DFT results

formula & space group & functional & remark & result & measured \\
\hline
MgInVO4 & C2/m & r2SCAN+U & - & Neel temperature 12 K; mean field temperature 44 K; Curie Weiss temperature 35 K; magnon bandwidth 22 meV; fastest magnon speed 1.6 km/s & - \\
FeNiGaAl & Pmmm & DFT (r2SCAN) & - & Neel temperature 1080 K; mean field temperature 1300 K; Curie Weiss temperature -423 K; magnon bandwidth 496 meV; fastest magnon speed 160 km/s; slowest magnon speed 120 km/s & - \\
sodium cobalt phosphate & P2$_1$/c & r2SCAN+U & - & Neel temperature 7.2 K; mean field temperature 15 K; Curie Weiss temperature -17 K; magnon bandwidth 2.6 meV; fastest magnon speed 1.6 km/s; slowest magnon speed 0.22 km/s & - \\
ScVO$_2$Br$_2$ & Pmm2 & r2SCAN+U+rVV10 & - & Neel temperature 13 K; mean field temperature 56 K; Curie Weiss temperature -36 K; magnon bandwidth 19 meV; fastest magnon speed 7.0 km/s & - \\
CsFeF4 & Pmma & r2SCAN+U & - & Neel temperature 183 K; mean field temperature 383 K; Curie Weiss temperature -393 K; magnon bandwidth 39 meV; fastest magnon speed 17 km/s; slowest magnon speed 2.8 km/s & CsFeF4 (P4/nmm): Néel temperature = 160 K; CsFeF4 (α): Curie-Weiss temperature = -390 K (high-temperature fit) \\
AuCr$_2$HS$_4$ & P-6m2 & DFT (r2SCAN) & - & Neel temperature 107 K; mean field temperature 179 K; Curie Weiss temperature 81 K; magnon bandwidth 47 meV; fastest magnon speed 7.5 km/s; slowest magnon speed 2.3 km/s & - \\
YV$_2$Ir$_2$ & I4/mmm & DFT (r2SCAN) & The state that began with all its spins parallel has lost its moments, and lies 7.7 meV per spin above this order in r2SCAN, which is far less than parallel spins do in the model. So its spins don't follow the model, and none of these values can be relied on & Neel temperature 179 K; mean field temperature 302 K; Curie Weiss temperature -103 K; magnon bandwidth 354 meV; fastest magnon speed 55 km/s & - \\
ZnMnGa4Se8 & P-4 & r2SCAN+rVV10 & - & Neel temperature 17 K; mean field temperature 28 K; Curie Weiss temperature -37 K; magnon bandwidth 3.4 meV & - \\
Cu2(PO4)(OH) & P21/c & r2SCAN+U & - & Neel temperature 18 K; mean field temperature 54 K; Curie Weiss temperature -48 K; magnon bandwidth 30 meV; fastest magnon speed 8.5 km/s; slowest magnon speed 2.5 km/s & - \\
Zr6FeNi & Amm2 & DFT (r2SCAN) & - & Neel temperature 332 K; mean field temperature 497 K; Curie Weiss temperature 217 K; magnon bandwidth 316 meV; fastest magnon speed 79 km/s; slowest magnon speed 33 km/s & - \\
NaCr$_2$MoF$_8$ & C2/m & r2SCAN+U & - & Neel temperature 30 K; mean field temperature 46 K; Curie Weiss temperature 6.0 K; magnon bandwidth 9.2 meV; fastest magnon speed 1.2 km/s; slowest magnon speed 0.71 km/s & - \\
Rb$_2$ReBr$_2$Cl$_4$ & I4/mmm & r2SCAN+rVV10 & - & Neel temperature 31 K; mean field temperature 46 K; Curie Weiss temperature -85 K; magnon bandwidth 11 meV; fastest magnon speed 8.6 km/s; slowest magnon speed 3.9 km/s & - \\